Calculated properties

We ran r²SCAN + spin-orbit coupling on ordered CdTe0.5Se0.5 (space group I-42d) (remark: The undoped crystal's own electrons and holes change the coefficient by 10 μV/K or more up to 10¹⁸ per cm³ at 900 K, and the second set's often at heavier doping and lower temperature too. Those values hang on the gap, and on giving electrons and holes the same relaxation time. r2SCAN usually makes a gap too narrow. HSE06 gives these bands a gap of 1.27 eV) and found that its undoped Seebeck coefficient (600 K) is -574 μV/K and its undoped Seebeck coefficient (900 K) is -381 μV/K.
When AuGeP (space group C2) is calculated with HSE06 + spin-orbit coupling, the undoped carriers of each sign (300 K) is 1e+14 per cm³, the undoped carriers of each sign (600 K) is 1e+17 per cm³ and the undoped carriers of each sign (900 K) is 1.7e+18 per cm³.
When Cl6HgTl2U (space group P1) is calculated with r²SCAN+U, the sizes of spin moments (with spin-orbit coupling, U) is 1.76 μB and the net spin moment (with spin-orbit coupling) is 1.90 μB per formula unit.
We ran r²SCAN and r²SCAN+rVV10 on Bi3InSe6 (space group R3m) and found that its largest Pockels coefficient is 2.26 pm/V, its largest n3r is 118 pm/V and its largest n3r over the permittivity along the field is 5.41 pm/V.
We ran DFT (r2SCAN) on Ni2P2Ti (space group P-3m1) and found that its nearest neighbours (Ni–P) is 2.19 Å and its nearest neighbours (Ti–P) is 2.56 Å.
We ran DFT (r2SCAN) on Hf4O24P6Sr (space group R-3) and found that its highest phonon frequency is 1242 cm-1, its highest longitudinal phonon frequency at gamma is 1242 cm-1, its mean phonon frequency is 484 cm-1, its Debye temperature of the mean phonon frequency is 929 K, its widest phonon gap is 330 cm-1 and its zero point energy is 90.0 meV/atom.
We ran r²SCAN+rVV10 on KNaLi2Be4P4 (space group C2/m) and found that its hole mass (harmonic mean over directions) is 0.432 m_e and its energy of mixing from NaLiBe2P2 and KLiBe2P2 in the P-3m1 structure is 13.04 meV/atom.
When BGaLaRh3 (space group Cmcm) is calculated with DFT (r2SCAN), the states at the Fermi level per eV per atom of its element (La 5d) is 0.11, the states at the Fermi level per eV per atom of its element (La 4f) is 0.024, the states at the Fermi level per eV per atom of its element (Rh 4d) is 0.16, the states at the Fermi level per eV per atom of its element (Ga 4s) is 0.014, the states at the Fermi level per eV per atom of its element (Ga 4p) is 0.15 and the states at the Fermi level per eV per atom of its element (B 2p) is 0.12.